Computed values

Compound, Space group, lab value, Method, Result
cubic InMo4S8, #216, -, r²SCAN shifted to the HSE06 gap, zero-frequency electronic refractive index 3.36; high-frequency dielectric constant ε_∞ 11.3; refractive index n (λ = 589 nm) 3.71; energy at which direct absorption first reaches 1 per micrometre 0.94 eV; calculated excess of the optical onset over the energy gap 0.00 eV; energy at which direct absorption first reaches 10 per micrometre 1.22 eV
K3ZrS3, C2/m, -, r²SCAN+rVV10 shifted to the HSE06 gap, zero-frequency electronic refractive index 2.20; high-frequency dielectric constant ε_∞ 4.85; refractive index n (λ = 589 nm) 2.00; static electronic birefringence 0.482; double refraction for 589 nm light 0.840; energy at which direct absorption first reaches 1 per micrometre 1.17 eV
monoclinic Cs3TlV2Cl9, #12, -, r²SCAN+U+rVV10 shifted to the HSE06 gap, zero-frequency electronic refractive index 2.41; high-frequency dielectric constant ε_∞ 5.79; refractive index n (λ = 589 nm) 1.81; static electronic birefringence 1.355; double refraction for 589 nm light 0.351
hexagonal BaTcH9, #194, -, r²SCAN shifted to the HSE06 gap, zero-frequency electronic refractive index 1.95; high-frequency dielectric constant ε_∞ 3.81; refractive index n (λ = 589 nm) 2.00; static electronic birefringence 0.059; double refraction for 589 nm light 0.068; Abbe value 29
triclinic LaBi3Ni4O12, #1, -, r²SCAN+U shifted to the HSE06 gap, zero-frequency electronic refractive index 2.62; high-frequency dielectric constant ε_∞ 6.86; refractive index n (λ = 589 nm) 2.94; static electronic birefringence 0.142; double refraction for 589 nm light 0.685; energy at which direct absorption first reaches 1 per micrometre 1.77 eV
orthorhombic ZnNiO(AsO4), #62, -, r²SCAN+U shifted to the HSE06 gap, zero-frequency electronic refractive index 2.12; high-frequency dielectric constant ε_∞ 4.48; refractive index n (λ = 589 nm) 2.37; static electronic birefringence 0.274; double refraction for 589 nm light 0.432; energy at which direct absorption first reaches 1 per micrometre 2.31 eV
cotunnite-type lead bromide, -, refractive index 2.53 (white light), r²SCAN shifted to the HSE06 gap + spin-orbit coupling, zero-frequency electronic refractive index 2.42; high-frequency dielectric constant ε_∞ 5.85; refractive index n (λ = 589 nm) 2.59; static electronic birefringence 0.055; double refraction for 589 nm light 0.067; Abbe value 10
orthorhombic Na2CuAlP2, #72, -, r²SCAN shifted to the HSE06 gap, zero-frequency electronic refractive index 2.81; high-frequency dielectric constant ε_∞ 7.90; refractive index n (λ = 589 nm) 3.17; static electronic birefringence 0.207; double refraction for 589 nm light 0.348; energy at which direct absorption first reaches 1 per micrometre 2.50 eV
monoclinic Mn4O(PO4)2, #14, -, r²SCAN+U shifted to the HSE06 gap, zero-frequency electronic refractive index 1.75; high-frequency dielectric constant ε_∞ 3.06; refractive index n (λ = 589 nm) 1.77; static electronic birefringence 0.010; double refraction for 589 nm light 0.010; Abbe value 48
monoclinic Ba2NpCl8, #12, -, r²SCAN+rVV10 shifted to the HSE06 gap, zero-frequency electronic refractive index 1.90; high-frequency dielectric constant ε_∞ 3.63; refractive index n (λ = 589 nm) 1.97; static electronic birefringence 0.033; double refraction for 589 nm light 0.052; Abbe value 15
tetragonal BaPdCm2O5, #127, -, r²SCAN shifted to the HSE06 gap, zero-frequency electronic refractive index 2.26; high-frequency dielectric constant ε_∞ 5.10; refractive index n (λ = 589 nm) 2.33; static electronic birefringence 0.063; double refraction for 589 nm light 0.080; Abbe value 23
orthorhombic Ca2PtH4, #59, -, r²SCAN shifted to the HSE06 gap, zero-frequency electronic refractive index 2.49; high-frequency dielectric constant ε_∞ 6.20; refractive index n (λ = 589 nm) 3.26; static electronic birefringence 0.350; double refraction for 589 nm light 1.060; energy at which direct absorption first reaches 1 per micrometre 1.81 eV
triclinic C10H5BrF6O3S, #2, -, r²SCAN+rVV10 shifted to the HSE06 gap, zero-frequency electronic refractive index 1.70; high-frequency dielectric constant ε_∞ 2.89; refractive index n (λ = 589 nm) 1.74; static electronic birefringence 0.265; double refraction for 589 nm light 0.320; Abbe value 20
monoclinic SmErIn2Se4, #10, -, r²SCAN+rVV10 shifted to the HSE06 gap, zero-frequency electronic refractive index 2.92; high-frequency dielectric constant ε_∞ 8.52; refractive index n (λ = 589 nm) 3.37; static electronic birefringence 0.170; double refraction for 589 nm light 0.368; energy at which direct absorption first reaches 1 per micrometre 2.11 eV
triclinic C8H24F6N7NiP, #2, -, r²SCAN+rVV10 shifted to the HSE06 gap, zero-frequency electronic refractive index 1.57; high-frequency dielectric constant ε_∞ 2.48; refractive index n (λ = 589 nm) 1.59; static electronic birefringence 0.167; double refraction for 589 nm light 0.184; Abbe value 53
trigonal Na2IrAgH6, #164, -, r²SCAN shifted to the HSE06 gap, zero-frequency electronic refractive index 1.91; high-frequency dielectric constant ε_∞ 3.66; refractive index n (λ = 589 nm) 1.97; static electronic birefringence 0.213; double refraction for 589 nm light 0.248; Abbe value 22
cubic Zr6AsCl15, #229, -, r²SCAN shifted to the HSE06 gap, zero-frequency electronic refractive index 2.72; high-frequency dielectric constant ε_∞ 7.37; refractive index n (λ = 589 nm) 4.18; energy at which direct absorption first reaches 1 per micrometre 1.88 eV; calculated excess of the optical onset over the energy gap 0.01 eV; energy at which direct absorption first reaches 10 per micrometre 1.92 eV
CaLa2NbO6, R-3, -, r²SCAN shifted to the HSE06 gap, zero-frequency electronic refractive index 2.21; high-frequency dielectric constant ε_∞ 4.88; refractive index n (λ = 589 nm) 2.91; static electronic birefringence 0.141; double refraction for 589 nm light 0.321; energy at which direct absorption first reaches 1 per micrometre 2.09 eV
monoclinic K2CaCu2Cl6, #12, -, r²SCAN+rVV10 shifted to the HSE06 gap, zero-frequency electronic refractive index 1.70; high-frequency dielectric constant ε_∞ 2.88; refractive index n (λ = 589 nm) 1.73; static electronic birefringence 0.035; double refraction for 589 nm light 0.035; Abbe value 34
orthorhombic barium zirconium selenide (BaZrSe3), #62, -, r²SCAN+rVV10 shifted to the HSE06 gap, zero-frequency electronic refractive index 2.86; high-frequency dielectric constant ε_∞ 8.18; refractive index n (λ = 589 nm) 3.36; static electronic birefringence 0.224; double refraction for 589 nm light 0.513; energy at which direct absorption first reaches 1 per micrometre 1.43 eV
rhombohedral CsTl2LaF6, #146, -, r²SCAN shifted to the HSE06 gap, zero-frequency electronic refractive index 1.65; high-frequency dielectric constant ε_∞ 2.71; refractive index n (λ = 589 nm) 1.67; static electronic birefringence 0.008; double refraction for 589 nm light 0.010; Abbe value 36
Sr3Sc2Ge3O12 garnet, -, -, r²SCAN shifted to the HSE06 gap, zero-frequency electronic refractive index 1.82; high-frequency dielectric constant ε_∞ 3.31; refractive index n (λ = 589 nm) 1.84; Abbe value 48; energy at which direct absorption first reaches 1 per micrometre 5.43 eV; calculated excess of the optical onset over the energy gap 0.19 eV
monoclinic Cs2Sn2SeS2, #12, -, r²SCAN+rVV10 shifted to the HSE06 gap, zero-frequency electronic refractive index 2.83; high-frequency dielectric constant ε_∞ 8.00; refractive index n (λ = 589 nm) 3.11; static electronic birefringence 0.542; double refraction for 589 nm light 0.907; energy at which direct absorption first reaches 1 per micrometre 1.14 eV
monoclinic MgVP2O7, #14, -, r²SCAN+U shifted to the HSE06 gap, zero-frequency electronic refractive index 1.66; high-frequency dielectric constant ε_∞ 2.77; refractive index n (λ = 589 nm) 1.68; static electronic birefringence 0.015; double refraction for 589 nm light 0.015; Abbe value 68